Calculations on Hf2ZrSe6 (space group Immm) with PBE yield a cell volume (Z = 2) of 423.1 Å³ and a volume per atom of 23.50 Å³.
With r²SCAN, we obtain for Cr2FeNi9 (space group P4/mmm) a cell volume of 131.9 Å³ and a number of formula units Z of 1.
Calculations on Au8Zn2Al (space group C2/m) with PBEsol yield a unit cell volume (22 atoms) of 357.2 Å³.
With HSE06, we obtain for ordered CdSi0.5Ge0.5P1.5Sb0.5 (space group P1) a conventional cell volume (8 atoms) of 190.8 Å³.
With r²SCAN, we obtain for scandium sesquisulfide (Sc2S3) (space group C2/c) a cell volume V of 425.4 Å³ and a number of formula units Z of 4.
Calculations on Al2GaAs3 (space group P1) with PBE yield a volume of the conventional unit cell of 282.7 Å³ and a number of formula units Z of 2.
With MACE-MPA-0 (machine-learned potential), we obtain for orthorhombic platinum silicide a unit cell volume (8 atoms) of 121.4 Å³.
With PBEsol, we obtain for NiZrO3 (space group R-3) a unit cell volume (hexagonal axes) of 333.1 Å³ and a number of formula units Z of 6.
With r²SCAN+rVV10, we obtain for K2PtCl6-type cesium hexachlorotechnetate a unit cell volume of 1049 Å³, a number of atoms in the cell of 36 and a volume per atom of 29.14 Å³.
Calculations on CdInGaTe4 (space group I-4) with HSE06 yield a unit-cell volume (14 atoms) of 479.8 Å³.
Calculations on TiInN2 (space group P4/mmm) with r²SCAN yield a unit-cell volume of 44.88 Å³ and a number of atoms in the cell of 4.
With PET-OMat (a learned potential that was trained on PBE), at its own relaxed structure and not DFT's, we obtain for cubic Laves phase ScNi2 a unit-cell volume of 327.6 Å³ and a number of formula units Z of 8.